vdW-DF3-opt2 run on tetragonal Ru₂Ge₃ (space group P4̄c2) finished: cell volume = 307.6 Å³, number of atoms in the cell = 20, volume per atom = 15.38 Å³
DFT (PBE) run on HfFe5Sn2Ge2 (space group Cm) finished: unit-cell volume (Z = 2) = 325.5 Å³
DFT (r2SCAN) run on tetragonal BaRh₂Sb₂ (space group I4/mmm) finished: cell volume V (Z = 2) = 250.2 Å³
DFT (r2SCAN) run on cubic BaAl₃O(BO₃)₃ (space group P2₁3) finished: cell volume V = 936.4 Å³, number of formula units Z = 4, volume per atom = 13.77 Å³
EAM (force field) run on orthorhombic Mo₃Pd₅ (space group Pmm2) finished: unit cell volume (Z = 1) = 127.5 Å³, volume per atom = 15.94 Å³
PET-OMat-S (machine-learned potential) run on Fe3Ir2Pt4Ni3 (space group P2/m) finished: volume of the conventional unit cell (12 atoms) = 161.4 Å³
PET-MAD-S 1.6 (machine-learned potential) run on PdPt3Sn8 (space group Pm-3m) finished: unit cell volume (12 atoms) = 273.6 Å³, volume per atom = 22.80 Å³
DFT (PBEsol) run on HfMo2VO8 (space group C222) (remark: not the ground state; doubtful: the cell isn't fully relaxed) finished: unit cell volume (24 atoms) = 297.5 Å³
PET-OMAD-S (machine-learned potential) run on trigonal AlBP₂ (space group P3m1) finished: unit-cell volume (4 atoms) = 62.90 Å³, volume per atom = 15.72 Å³
hybrid DFT (HSE06) run on cubic NbRhCoCu (space group F4̄3m) finished: conventional cell volume = 211.3 Å³, number of atoms in the cell = 16
HSE06+D3(BJ) run on Ga3Se2S (space group P3m1) finished: unit-cell volume (Z = 2) = 270.3 Å³, volume per atom = 22.52 Å³
PET-OMat-S (machine-learned potential) run on HfWNb2Si4 (space group Pm) finished: conventional cell volume = 125.0 Å³, number of atoms in the cell = 8